## FeCo2AlC (P4/mmm)
r²SCAN results
total magnetic moment per formula unit: 0.00 μB

## ZrBeB (#194)
r²SCAN results
total magnetic moment: 0.00 μB/formula unit

## Na2Cu4Hg2S5 (#42)
r²SCAN results
total magnetic moment: 0.00 μB per formula unit

## Co2PtAl (Pmmm)
LDA results
remark: another spin order may be lower
M_tot: 2.21 μB per formula unit

## CrSbF6 (#148)
DD-r2SCANH results
remark: another spin order may be lower
magnetic moment: 3.00 μB/formula unit

## KCuPdS5 (P21/m)
r2SCAN+rVV10 results
total spin moment: 0.00 μB per formula unit

## Li2O (dilithium oxide) (#225)
r2SCAN0 results
net magnetic moment: 0.00 μB per formula unit

## Sc2SiBSe (#160)
PBEsol results
magnetic moment per formula unit: 0.00 μB

## Na2ZnSe2 (#72)
HSE06 results
total spin moment: 0.00 μB per formula unit

## Sc2NiIn2Sn4 (#65)
r2SCAN+rVV10 results
total spin moment: 0.00 μB/formula unit

## Li3Br2Cl (#36)
r2SCAN+rVV10 results
magnetic moment: 0.00 μB per formula unit

## W3VS7Se (#156)
LDA results
magnetic moment per formula unit: 0.40 μB

## AcCBr (#12)
r2SCAN+rVV10 results
total spin moment: 0.00 μB/formula unit

## Hg4SiS6 (#9)
r²SCAN results
net moment: 0.00 μB/formula unit

## MnBiS2Br (C2/m)
r2SCAN+rVV10 results
remark: not the ground state
magnetic moment: 5.0 μB/formula unit

## Mn2Pd9Ag (#123)
r²SCAN results
total magnetic moment per formula unit: 0.00 μB

## NiMn3(PO4)4 (#6)
r2SCAN+U results
net magnetic moment: 13.00 μB per formula unit

## Fe3CoPtNi (#99)
revPBE results
remark: another spin order may be lower
net magnetic moment: 10.82 μB/formula unit

## NaMnAs (#129)
r²SCAN results
magnetic moment: 0.00 μB/formula unit

## Sr2AgWO6 (#12)
r²SCAN results
M_tot: 0.00 μB per formula unit

## YbPdAl (Cmcm)
r²SCAN results
magnetic moment per formula unit: 0.00 μB

## Ti5Si4 (#92)
r²SCAN results
net magnetic moment: 0.00 μB per formula unit

## Mn2OSe (#43)
PBEsol results
remark: doubtful: it relaxed to a cell whose proportions differ from the given one's by over 8%
M_tot: 0.00 μB per formula unit

## MnFePtNi5 (#38)
LDA results
remark: another spin order may be lower
magnetic moment: 9.45 μB/formula unit

## CoPdAgIn (#47)
HSE06 results
remark: another spin order may be lower
total spin moment: 1.93 μB per formula unit

## Ba3Sr4O7 (#71)
r2SCAN+rVV10 results
magnetic moment: 0.00 μB/formula unit

## CaPt2Al2 (#139)
r²SCAN results
total magnetic moment: 0.00 μB/formula unit

## UMn4Al8 (#139)
r²SCAN results
magnetic moment: 12.83 μB per formula unit

## Ir2PdGe (P4/mmm)
r²SCAN results
M_tot: 0.00 μB per formula unit

## MgTiN2 (P-6m2)
r2SCAN+rVV10 results
total spin moment: 0.00 μB per formula unit

## MgZnTi2O6 (#146)
r²SCAN results
magnetic moment: 0.00 μB per formula unit

## RbPuGe2Cl8 (#2)
r2SCAN+rVV10 results
M_tot per f.u.: 5.00 μB